{"compound": "sodium palladium hydride (NaPd₂H)", "space_group": "Fd-3m", "method": "PBEsol", "cell volume (Z = 8) [Å³]": 498.8, "volume per atom [Å³]": 15.59}